[r2SCAN meta-GGA] GaTiSbO6 [P42nm], at 600 K: κL,a = 6.1 W/m-K, b-axis lattice thermal conductivity = 6.1 W/m-K, κ_lat (c axis) = 6.9 W/m-K
[r²SCAN+rVV10] beta-HfNI, temperature: 300 K: κL,a = 20 W/m-K, b-axis lattice thermal conductivity = 20 W/m-K, κ_lat (c axis) = 1.3 W/m-K